Calculated properties

monoclinic NaGaGeSe2S2 (C2, monoclinic) by PBEsol -> direction-averaged hole mass mh (harmonic mean) 0.739 mₑ, isotropic shear modulus μ (Hill approximation) 11.12 GPa, Hill Young's modulus EH 28.85 GPa, maximum zone-centre vibrational frequency of the computational cell 380.4 cm-1, mixing enthalpy with respect to I-4 NaGaGeS4 and I-4 NaGaGeSe4 -2.881 meV per atom, Hill-averaged Poisson ratio 0.298
CaPb4S5 (Immm) by r2SCAN -> direction-averaged hole mass mh (harmonic mean) 0.231 mₑ
monoclinic In2AlP2As (Cm, monoclinic) by vdW-DF3-opt1 -> direction-averaged hole mass mh (harmonic mean) 0.141 mₑ
cubic NaTaO3 (Pm-3m, cubic) by r2SCAN (remark: doubtful) -> direction-averaged hole mass mh (harmonic mean) 1.603 mₑ
trigonal InGa5P6 (P31m, trigonal) by LDA -> direction-averaged hole mass mh (harmonic mean) 0.211 mₑ
monoclinic ordered KTa0.5Nb0.5O3 (Cm, monoclinic), [001] axis strained uniaxially by +1% by TASK (remark: doubtful) -> direction-averaged hole mass mh (harmonic mean) 1.666 mₑ
orthorhombic Zn3Te2O (Cmc21, orthorhombic) by r²SCAN-L -> direction-averaged hole mass mh (harmonic mean) 0.595 mₑ
tetragonal AcZn2PN4 (I-42m, tetragonal) by PBEsol -> direction-averaged hole mass mh (harmonic mean) 0.751 mₑ, isotropic shear modulus μ (Hill approximation) 72.99 GPa, Hill Young's modulus EH 190.2 GPa, elastic tensor component C11 279.3 GPa, elastic tensor component C12 132.8 GPa
orthorhombic BaIn2Se2Te2 (Cccm, orthorhombic) by PBEsol -> direction-averaged hole mass mh (harmonic mean) 0.730 mₑ, isotropic shear modulus μ (Hill approximation) 11.69 GPa, Hill Young's modulus EH 29.98 GPa, maximum zone-centre vibrational frequency of the computational cell 218.3 cm-1, Hill-averaged Poisson ratio 0.282, polycrystalline longitudinal elastic wave velocity vl 2.657 km/s
monoclinic Ba4Cu2S5O (C2/m, monoclinic) by r2SCAN (remark: doubtful) -> direction-averaged hole mass mh (harmonic mean) 0.216 mₑ
monoclinic CHN5O3 (Cc, monoclinic), [001] axis strained uniaxially by -1.6% by r²SCAN+rVV10 -> direction-averaged hole mass mh (harmonic mean) 4.127 mₑ
M-type LuTaO4 (C2/c), -1% biaxial strain in the (001) plane by r2SCAN -> direction-averaged hole mass mh (harmonic mean) 1.811 mₑ, elastic strain energy 2.443 meV per atom, mean biaxial stress (tension positive) -2.814 GPa